DFT results

formula  symmetry  functional  result
MnScThO5  No. 7  r2SCAN+U  cell volume 976.8 Å³; number of formula units Z 10
antifluorite magnesium germanide  No. 225  vdW-DF-cx  unit cell volume 265.9 Å³; number of atoms in the cell 12
CdHg4Se3Te2  Cm  BEEF-vdW  conventional cell volume 683.4 Å³; number of atoms in the cell 20
HfC (hafnium monocarbide)  No. 156  PET-OMat-S (machine-learned potential)  unit cell volume 315.8 Å³; number of atoms in the cell 20
TiHfCN  R3m  PET-OMAD-S (machine-learned potential)  cell volume V (hexagonal axes, Z = 3) 128.8 Å³; volume per atom 10.73 Å³
La2Al3In  No. 25  GGA-PBEsol  cell volume V (6 atoms) 146.1 Å³
PbGa  No. 119  SCAN  conventional cell volume 100.7 Å³; number of formula units Z 2; volume per atom 25.17 Å³
CsHgInBr6  P312  PET-MAD-S 1.6 (machine-learned potential)  unit cell volume 359.1 Å³; number of formula units Z 1; volume per atom 39.91 Å³
DyMgPb  No. 139  r²SCAN  cell volume V (Z = 4) 313.1 Å³; volume per atom 26.09 Å³
In5SbAs4  No. 139  r²SCAN  conventional cell volume 481.6 Å³; number of formula units Z 2
MoNbS4  P-6m2  DFT-LDA  unit-cell volume (Z = 1) 105.3 Å³
RhCo3Ni2Al6  No. 12  CHGNet 0.3.0 (machine-learned potential)  cell volume (Z = 2) 290.5 Å³; volume per atom 12.10 Å³
rock-salt yttrium mononitride  No. 225  GGA-PBEsol  cell volume V (8 atoms) 114.4 Å³
BaPbF6 (barium hexafluoroplumbate)  No. 166  WC  unit cell volume (hexagonal axes) 379.6 Å³; number of atoms in the cell 24
MgInGa4S8  F-43m  MS-PBEl  unit cell volume (Z = 4) 1144 Å³
BaCaZn  No. 12  GGA-PBEsol  unit cell volume 438.7 Å³; number of atoms in the cell 12; volume per atom 36.55 Å³